Simulation summary

CsSiB3O7 (space group Pna2_1, #33) by r2SCAN → maximum Pockels coefficient r_max 1.03 pm/V, largest EO figure of merit n³r 4.05 pm/V, max. EO figure of merit n³r/ε_r (ε_r parallel to the field) 0.78 pm/V
Cu3TaTeSe2S (space group Cm) by r2SCAN → maximum Pockels coefficient r_max 1.43 pm/V, largest EO figure of merit n³r 26.8 pm/V, max. EO figure of merit n³r/ε_r (ε_r parallel to the field) 3.68 pm/V